Task: estimate the r²SCAN result for TlAg(CO3)2 (space group R-3).
Answer: computed minimum direct band gap with spin-orbit coupling 1.12 eV

Task: estimate the r2SCAN+rVV10 result for CsLiMgPo2 (space group I-4m2).
Answer: computed minimum direct band gap with spin-orbit coupling 1.49 eV

Q: What does r²SCAN give for orthorhombic RaB₄S₇ (space group Pmn2₁, no. 31)?
A: The computed minimum direct band gap with spin-orbit coupling is 3.23 eV.

Q: What does r2SCAN+rVV10 give for hexagonal Te (space group P6₃mc, no. 186)?
A: The computed minimum direct band gap with spin-orbit coupling is 0.22 eV.
Experiment gives Te (P3121) a band gap of 0.34 eV (crystalline Te).